DFT results

Within PET-OMat-S (machine-learned potential), Sm<sub>2</sub>ZnGa (P4/mmm) is found to have a conventional cell volume (Z = 1) of 97.09 Å³.
Within r2SCAN meta-GGA, Bi<sub>2</sub>ZrO<sub>5</sub> (Cmc2<sub>1</sub>) is found to have a conventional cell volume of 533.7 Å³ and a number of formula units Z of 4.